RhCs4O4 (C2/m, no. 12)
functional: PBEsol+SOC
remark: another spin order may be lower
magnetic moment per formula unit: 2.98 μB

Cu11Cr (P2/c, no. 13)
functional: DFT (r2SCAN)
total spin moment: 0.00 μB per formula unit